Calculated properties

## Ni4TeS3 in Pm, +0.75% uniaxial strain along [100]
PBEsol+DMFT results
electronic specific heat coefficient Cel/T: 17.832 mJ/(mol K²)

## a-Ge30Te57Se13
r²SCAN+rVV10 results
remark: a learned potential made the glass
vibrational entropy S_vib at 300 K: 5.56 k_B per atom
zero point energy EZP: 21.4 meV per atom

## Ta8Co in #139, -3% biaxial strain in the (001) plane, other dimensions held
PBEsol+DMFT results
electronic specific heat coefficient Cel/T: 16.740 mJ/(mol K²)

## B2 MgTl
PET-OMAD-S (machine-learned potential) results
mean linear expansion coefficient α at 300 K: 28.59 ×10⁻⁶ K⁻¹
Grüneisen constant γ at 300 K: 1.911
heat capacity Cp at 300 K: 51.04 J/(mol K)
entropy S at T = 298.15 K: 95.70 J/(mol K)

## TaRh2Ga in #123
PBEsol+DMFT results
electronic specific heat coefficient Cel/T: 4.532 mJ/(mol K²)

## Ba3SrSi2 in Pmc21
DFT-r2SCAN results
phonon entropy at 50 K: 56.4 J/(mol K)
phonon entropy at 100 K: 126.0 J/(mol K)
phonon entropy at 200 K: 217.8 J/(mol K)
phonon entropy at 298 K: 274.8 J/(mol K)
phonon entropy at 600 K: 378.0 J/(mol K)
phonon entropy at 1000 K: 454.2 J/(mol K)

## Cu9Al4 with Ni on 14 of 36 Cu sites
DFT-r2SCAN results
remark: it fails the test of stability
excess volume relative to the pure elements: -5.25 %
formation energy: -0.335 eV/atom
energy with respect to the most stable combination of other phases: 0.060 eV/atom

## chalcopyrite MgSnSb2
r²SCAN+rVV10 results
phonon entropy at 50 K: 30.0 J/(mol K)
phonon entropy at 100 K: 68.0 J/(mol K)
phonon entropy at 200 K: 124.0 J/(mol K)
phonon entropy at 298 K: 160.8 J/(mol K)
phonon entropy at 600 K: 228.8 J/(mol K)
phonon entropy at 1000 K: 279.2 J/(mol K)

## LaMgAuGa in #216
DFT-r2SCAN results
convex hull distance ΔE_hull: 118 meV per atom
cohesive energy Ec: 3.61 eV per atom
electronic DOS g(EF): 0.38 per eV per atom
band value of the electronic specific heat coefficient: 3.56 mJ/(mol K²)
mass per unit volume: 7.84 g/cm^3
formation energy per atom including spin-orbit coupling: -0.634 eV per atom

## Co3Si in #225
PBEsol+DMFT results
electronic specific heat coefficient Cel/T: 96.96 mJ/(mol K²)

## Y2NiRuAl in #44
DFT-r2SCAN results
convex hull distance ΔE_hull: 0.0 meV per atom
cohesive energy Ec: 5.09 eV per atom
electronic DOS g(EF): 0.59 per eV per atom
band value of the electronic specific heat coefficient: 7.00 mJ/(mol K²)
mass per unit volume: 6.24 g/cm^3

## Ti4Rh5Cu in #123
DFT-r2SCAN results
convex hull distance ΔE_hull: 32 meV per atom
cohesive energy Ec: 5.72 eV per atom
electronic DOS g(EF): 0.69 per eV per atom
band value of the electronic specific heat coefficient: 16.2 mJ/(mol K²)
mass per unit volume: 8.92 g/cm^3

## Heusler ScPd2Al in Fm-3m
DFT-r2SCAN results
phonon entropy at 50 K: 20.0 J/(mol K)
phonon entropy at 100 K: 54.0 J/(mol K)
phonon entropy at 200 K: 107.6 J/(mol K)
phonon entropy at 298 K: 144.0 J/(mol K)
phonon entropy at 600 K: 211.6 J/(mol K)
phonon entropy at 1000 K: 262.0 J/(mol K)

## AuGaCl5 in C2/c
r²SCAN+rVV10 results
convex hull distance ΔE_hull: 35 meV per atom
cohesive energy Ec: 2.84 eV per atom
electronic DOS g(EF): 0.06 per eV per atom
band value of the electronic specific heat coefficient: 0.98 mJ/(mol K²)
mass per unit volume: 3.99 g/cm^3
formation energy per atom including spin-orbit coupling: -0.926 eV per atom

## titanium nitride
PBEsol with the coupling to phonons results
linear specific heat coefficient: 3.14 mJ/(mol K²)
expt.: Sommerfeld coefficient = 2.5 mJ/(mol K²) (low-temperature specific heat)

## Ni3Pt4In in Pmma
DFT-r2SCAN results
convex hull distance ΔE_hull: 75 meV per atom
cohesive energy Ec: 5.08 eV per atom
electronic DOS g(EF): 0.66 per eV per atom
band value of the electronic specific heat coefficient: 12.48 mJ/(mol K²)
mass per unit volume: 15.56 g/cm^3
formation energy per atom including spin-orbit coupling: -0.174 eV per atom